We ran r2SCAN+rVV10 on CaPa2S6 (space group P-31m) and found that its hole mass (in the ab plane) is 3.9 m_e and its hole mass (along c) is 0.89 m_e.
We ran G0W0@r2SCAN on orthorhombic YSCl (space group Pmmn) and found that its electrons' onset of fast impact ionisation by G0W0 is 7.37 eV, its calculated band gap by G0W0, as the ionisation rates use it is 4.78 eV, its holes' onset of fast impact ionisation by G0W0 is 11.1 eV and its lifetime of electrons 15 eV above the conduction bottom by G0W0 is 0.78 fs.
We ran DFT-r2SCAN on cubic ScCoRuGe (space group F-43m) and found that its electrons per atom (filled shells, Sc 3d) is 2.0, its band centre from the Fermi level (filled shells, Sc 3d) is -2.84 eV, its electrons per atom (filled shells, Co 3d) is 8.0, its band centre from the Fermi level (filled shells, Co 3d) is -2.00 eV, its electrons per atom (filled shells, Ru 4d) is 7.6 and its band centre from the Fermi level (filled shells, Ru 4d) is -2.75 eV.
We ran r2SCAN+rVV10 on monoclinic Tl₃Bi₂InTe₆ (space group C2/m) and found that its energy above hull is 28 meV/atom, its cohesive energy is 2.85 eV/atom, its density is 7.82 g/cm³ and its formation energy with spin-orbit coupling is -0.296 eV/atom.